Simulation summary

cubic Li2CdGe (space group No. 216) | r2SCAN meta-GGA | volume of the conventional unit cell: 267.0 Å³ | number of atoms in the cell: 16
trigonal TiTeS (space group No. 156) | r²SCAN+rVV10 | cell volume: 70.29 Å³ | number of formula units Z: 1 | volume per atom: 23.43 Å³
YZr2CN2 (space group P4/nmm) | r2SCAN meta-GGA | cell volume (12 atoms): 158.8 Å³
trigonal NbTa2 (space group No. 164) | DFT (PBEsol) | cell volume V (Z = 1): 52.85 Å³
orthorhombic MnSeI (space group No. 59) | r2SCAN meta-GGA | conventional cell volume (6 atoms): 178.8 Å³
tetragonal Pb2TiSnO6 (space group No. 123) | r2SCAN meta-GGA | unit cell volume (Z = 1): 129.3 Å³
SrAg3As2 (space group R-3m) | r2SCAN meta-GGA | conventional cell volume (hexagonal axes, 18 atoms): 443.2 Å³ | volume per atom: 24.62 Å³
NpTeCl9 (space group P-1) | r²SCAN+rVV10 | volume of the unit cell (22 atoms): 633.6 Å³
orthorhombic platinum digermanide (space group No. 64) | r2SCAN meta-GGA | unit-cell volume: 419.5 Å³ | number of atoms in the cell: 24 | volume per atom: 17.48 Å³
cubic YAu2Al (space group No. 225) | PET-OMat-S (machine-learned potential) | unit cell volume (16 atoms): 317.2 Å³
NiScF6 (space group C2) | r²SCAN+U | cell volume (16 atoms): 187.8 Å³ | volume per atom: 11.74 Å³
rhombohedral CsBi2ClF6 (space group No. 166) | r²SCAN+rVV10 | unit cell volume (hexagonal axes, Z = 3): 588.9 Å³ | volume per atom: 19.63 Å³